First-principles data

Within r²SCAN, the (110) surface of Ba2IrPtZn6 (space group Fm-3m) (ending in 4 Zn over Ba2IrPtZn2 and, on the other side, ending in Ba2IrPtZn2 over 4 Zn) is found to have a mean E_surf of 1.05 J/m² and an average tensile surface stress (τ11 + τ22)/2 of 0.6 N/m.
a Cd3MgO4(210) slab (space group P-43m, no. 215) (terminated by half a layer of Cd, with O, Mg (out of MgCd) and O beneath and, on the other side, terminated by Cd (out of MgCd), with O, half a layer of Cd and O beneath) was studied in r²SCAN, where its mean E_surf equals 1.34 J/m², its occupied surface-state level above the bulk VBM equals 0.22 eV and its average tensile surface stress (τ11 + τ22)/2 equals -0.5 N/m.